Compound  Symmetry  Functional  Result
K3LaY2Se6  C2/m  r2SCAN+rVV10  mean Bader atomic volume of potassium 21.4 Å³; mean Bader atomic volume of lanthanum 21.9 Å³; mean Bader atomic volume of yttrium 15.5 Å³; mean Bader atomic volume of selenium 39.8 Å³
SrSiSO6  P312  PBEsol  bulk modulus B0 143 GPa